DFT results

DFT (r2SCAN) predicts that GeSi₂O₆ (#21) has a cell volume of 260.7 Å³ and a number of atoms in the cell of 18.

DFT (r2SCAN) gives Na₂RaSn (#59) a cell volume of 302.1 Å³ and a number of atoms in the cell of 8.

SevenNet-0+D3(BJ) (machine-learned potential) predicts that YAl₂N₃ (#36) has a cell volume of 296.4 Å³ and a number of atoms in the cell of 24.

r²SCAN+rVV10 predicts that MnAsS₄ (#12) has a cell volume of 230.9 Å³ and a number of formula units Z of 2.

Tersoff (force field) gives Si (Cmcm) a cell volume of 160.3 Å³ and a number of atoms in the cell of 8.

AM05 gives Nb₄ZnC₂P (#187) a cell volume of 110.3 Å³ and a number of formula units Z of 1.

PET-OMat-S (machine-learned potential) predicts that MnFePt₆ (#123) has a cell volume (Z = 1) of 120.2 Å³ and a volume per atom of 15.02 Å³.

DFT (r2SCAN) gives Zr₉Mo₄Rh (#194) a cell volume (28 atoms) of 574.3 Å³ and a volume per atom of 20.51 Å³.